Computed values

r2SCAN meta-GGA gives Mn2RhAu6 (C2/m) a volume of the conventional unit cell of 297.9 Å³ and a number of atoms in the cell of 18.

rigid-ion Morse (force field) predicts that LiNbO3-type magnesium titanate has a volume of the conventional unit cell (hexagonal axes) of 308.6 Å³ and a number of atoms in the cell of 30.

SevenNet-l3i5 (machine-learned potential) gives LaPt<sub>2</sub>B (P6<sub>2</sub>22, hexagonal) a volume of the conventional unit cell of 215.2 Å³ and a number of atoms in the cell of 12.

r2SCAN meta-GGA gives Sr<sub>3</sub>Zn<sub>4</sub>Ge<sub>2</sub> (C2/m, monoclinic) a volume of the conventional unit cell (Z = 2) of 442.4 Å³.

PET-OMAD-S (machine-learned potential) gives Sc<sub>2</sub>HfN (Immm, orthorhombic) a volume of the conventional unit cell (8 atoms) of 139.2 Å³.

HSE06 hybrid DFT predicts that KNa2P (Fm-3m) has a volume of the conventional unit cell (Z = 4) of 372.1 Å³ and a volume per atom of 23.25 Å³.

DFT (PBEsol) predicts that ZnCdSSe (Pmc21) has a volume of the conventional unit cell of 187.3 Å³ and a number of formula units Z of 2.

MACE-MPA-0 (machine-learned potential) predicts that Mo<sub>3</sub>Pt<sub>4</sub>Co (Cmm2, orthorhombic) has a volume of the conventional unit cell of 239.5 Å³ and a number of formula units Z of 2.

SevenNet-0 (machine-learned potential) predicts that Ir5Ru7 (P3m1) has a volume of the conventional unit cell of 171.1 Å³, a number of formula units Z of 1 and a volume per atom of 14.26 Å³.

r2SCAN+rVV10 predicts that ZnAlPS (R3m) has a volume of the conventional unit cell (hexagonal axes) of 238.6 Å³, a number of formula units Z of 3 and a volume per atom of 19.88 Å³.

DFT-LDA gives LiAuSn<sub>2</sub> (P-3m1, trigonal) a volume of the conventional unit cell (4 atoms) of 84.31 Å³ and a volume per atom of 21.08 Å³.

r2SCAN+rVV10 predicts that Ba3H3O (P-31m) has a volume of the conventional unit cell (Z = 2) of 312.2 Å³.